First-principles data

Calculations on MgRuRh6 (P4/mmm) with DFT-r2SCAN (remark: metallic, and in good metals electrons carry most of the heat) yield a bulk over shear modulus of 1.76, a longitudinal sound speed of 6.14 km/s, a transverse sound speed of 3.49 km/s, a mean sound speed of 3.88 km/s, a Debye temperature of 480 K and a minimum lattice thermal conductivity of 1.3 W/(m K). Calculations on Sc3Ir4Sn (R-3m) with DFT-r2SCAN yield a states at the Fermi level of 0.39 per eV per atom. With r2SCAN+rVV10, we obtain for Cu<sub>2</sub>Ga<sub>2</sub>Te<sub>3</sub>S (Fmm2) an energy of formation of -0.4 eV/atom. Calculations on Cmce Ga(001) on R-3m Bi2GeTe4(0001) with r2SCAN+rVV10 (remark: this method failed a lab check: work of separation) yield a work of separation of 0.535 J/m². Calculations on TiSi<sub>26</sub>C<sub>27</sub> (F-43m) with r2SCANh yield a net moment of 0.0 μB/atom. With DFT-r2SCAN, we obtain for Ba<sub>2</sub>Pt<sub>4</sub>InAs<sub>3</sub> (P-4m2) a plasma frequency of 3.75 eV, a rms Fermi velocity of 4.44 ×10⁵ m/s, a resistivity times mean free path of 16.7 ×10⁻¹⁶ Ω m², a lowest plasma frequency of 2.15 eV, a highest plasma frequency of 4.33 eV and a resistivity times mean free path along best axis of 12.6 ×10⁻¹⁶ Ω m². With r2SCAN+rVV10, we obtain for RbPuGeTe<sub>3</sub> (P2<sub>1</sub>/m) an electron density of states mass of 2.6 m_e, an effective density of conduction states at 300 K of 1.1e+20 per cm³, a distance to the next conduction band of its spin of 0.00 eV, a distance to the conduction bottom of the other spin of 0.01 eV, a hole mass of 2.2 m_e and a hole density of states mass of 3.3 m_e. With r2SCAN+U, we obtain for Sr4Y2Fe6O15 (Fmm2) an energy of formation of -2.5 eV/atom. Calculations on Li12Bi3Sb (Pm-3m) with TASK yield a mean electron mass of 0.32 m_e. Calculations on Y<sub>3</sub>Co<sub>3</sub>Al (Cmcm) with r2SCAN + SOC yield a spin magnetisation of 0.23 T. With HSE06 + SOC, we obtain for free carriers (electrons) in Ge<sub>2</sub>As<sub>2</sub>Se<sub>5</sub> (P-3m1) a Seebeck coefficient at 300 K (doping 1e+18 per cm³) of -491 μV/K, a Seebeck coefficient at 300 K (doping 1e+19 per cm³) of -296 μV/K, a Seebeck coefficient at 300 K (doping 1e+20 per cm³) of -118 μV/K and a Seebeck coefficient at 300 K (doping 1e+21 per cm³) of -53 μV/K. Calculations on In<sub>2</sub>Ga<sub>3</sub>AlAs<sub>6</sub> (P3m1) with sX-LDA yield a calculated smallest direct gap of 0.562 eV. Calculations on RhZnIn (P-62m) with DFT-r2SCAN yield a unscreened plasma energy of free electrons of 5.46 eV, a least unscreened plasma energy over polarisations of 5.10 eV, a lowest plasmon of 12.76 eV, a plasmonic quality −ε1/ε2 at 633 nm of 0.28, a sunlight absorbed by an opaque piece of 36 % and a daylight through a 10 nm film of 25 %. With r2SCAN+rVV10, we obtain for Pt(111) (Fm-3m)/MgTiO<sub>3</sub>(0001) (R-3) (remark: this method failed a lab check: work of separation) a work of separation of 1.23 J/m². Calculations on Ba<sub>2</sub>CuMoO<sub>6</sub> (C2/m) with DFT-r2SCAN yield a mean electron mass of 14.00 m_e. With DFT-r2SCAN, we obtain for GaNbO4 (C2/m) an energy of formation of -2.6 eV/atom. Calculations on Al4N3P (P-43m) with DFT-r2SCAN yield an energy of formation of -1.1 eV/atom. Calculations on Bi<sub>4</sub>As<sub>2</sub>Se<sub>3</sub>O (Cm) with DFT-r2SCAN yield a volume of 28 Å³/atom. Calculations on CaZnGa (Pnma) with DFT-r2SCAN yield an electrons per atom (filled shells, Zn 3d) of 10, a band centre from the Fermi level (filled shells, Zn 3d) of -7.34 eV, an electrons per atom (filled shells, Ga 4s) of 1.6, a band centre from the Fermi level (filled shells, Ga 4s) of -6.19 eV, an electrons per atom (filled shells, Ga 4p) of 3.4 and a band centre from the Fermi level (filled shells, Ga 4p) of -1.93 eV. Calculations on Fe<sub>2</sub>RhPd (P4/mmm) with DFT-r2SCAN yield an energy of formation of -0.1 eV/atom. Calculations on LiHfO(PO<sub>4</sub>) (C2/c) with DFT-r2SCAN yield a distance to the next valence band of 0.12 eV. Calculations on GdNiGe<sub>2</sub> (Cmcm) with DFT-r2SCAN yield a resistivity times mean free path along worst axis of 26.3 ×10⁻¹⁶ Ω m². With rVV10, we obtain for Bi<sub>4</sub>S<sub>4</sub>Br<sub>2</sub>ICl (Fmm2) (remark: doubtful: it relaxed to a cell whose proportions differ from the given one's by over 8%) a hole mass (harmonic mean over directions) of 0.723 m_e, a highest zone-centre vibration of the computed cell of 264.7 cm⁻¹ and an energy of mixing from Bi2S2BrI and Bi2S2BrCl in the Pmm2 structure of 6.803 meV/atom. With the relaxation of a second structure type (r2SCAN), we obtain for NiSn<sub>2</sub> (Fm-3m) a calculated functional's gap in the rutile form of 0.00 eV.